With r²SCAN+U, we obtain for WZn2CuO6 (P1) an unsigned on-site spin magnetic moment (Cu, w/ SOC) of 0.70 Bohr magnetons.
Calculations on CaCoIrAs2 (I-4m2) with r2SCAN yield an unsigned on-site spin magnetic moment (Co, w/ SOC) of 1.39 Bohr magnetons.